Calculated properties

compound & space group & case & method & remark & adsorption energy of H by HSE06 [eV] \\
\hline
Cu$_{2}$ZnSiS$_{4}$(0 1 0) surface & Pc, No. 7 & - & the study of adsorption in HSE06 (starting from r²SCAN's structures) & - & 1.50 \\
CdZn3O4 & P3m1 & (11-20) surface & the study of adsorption in HSE06 (starting from r²SCAN's structures) & at this coverage & -0.30 \\
zirconium rhodium nitride Zr$_{4}$Rh$_{2}$N & Fd$\bar{3}$m, No. 227 & (1 1 1) slab & the study of adsorption in HSE06 (starting from r²SCAN's structures) & - & -1.218 \\
lithium zirconium nitride LiZr$_{2}$N$_{3}$ & Cmcm, No. 63 & (0 0 1) slab & the study of adsorption in HSE06 (starting from r²SCAN's structures) & at this coverage & -0.25 \\